* monoclinic Ca3 S8 Y4 in C2/m: r²SCAN CIE L* 32, CIE a* -3, color parameter b* -15, chroma in the CIE L*a*b* colour space 16
* LiLaZn2H8 in P-3: r²SCAN splitting of the top two valence bands 0.00 eV
* orthorhombic Ag3 F2 Se1 in Immm, (010) face, 7.7 Å film: HSE06 electronic density of states near the Fermi level (within about 0.2 eV) 0.181 states/eV per atom
* monoclinic Ba2 Bi1 O6 Sb1 in C2/m, p-type transport: HSE06 with spin–orbit coupling thermoelectric power (TEP) at 300 K with doping of 1e+18 per cubic centimetre 578 μV/K, thermoelectric power (TEP) at 300 K with doping of 1e+19 per cubic centimetre 382 μV/K, thermoelectric power (TEP) at 300 K with doping of 1e+20 per cubic centimetre 199 μV/K, thermoelectric power (TEP) at 300 K with doping of 1e+21 per cubic centimetre 65 μV/K
* Sr2Bi2O5 in Pnma, at 300 K: r²SCAN lattice contribution to the thermal conductivity 3.0 W/m-K, isotope-pure lattice thermal conductivity (LTC) 3.0 W/m-K, polycrystalline lattice thermal conductivity (100 nm grain size) 2.0 W/m-K, lattice thermal diffusivity αL 1.6 mm²/s, CV 1.87 MJ/(m³ K), mode-heat-capacity-weighted average anharmonic linewidth as a percentage of frequency 3.0
* La2Pt4InSn in P-3m1: r²SCAN La 5d projected DOS at the Fermi level (states/eV per La atom) 0.53, La 4f projected DOS at the Fermi level (states/eV per La atom) 0.076, Pt 5d projected DOS at the Fermi level (states/eV per Pt atom) 0.19, In 5s projected DOS at the Fermi level (states/eV per In atom) 0.052, In 5p projected DOS at the Fermi level (states/eV per In atom) 0.69, Sn 5s projected DOS at the Fermi level (states/eV per Sn atom) 0.047
* rhombohedral Ca1 Ir9 La2 in R-3m: r²SCAN g(EF) 0.75 per eV per atom
* CsLiSnCl6 in P312, (11-20) surface, 13.0 Å film: HSE06 surface energy per unit area 0.18 J/m^2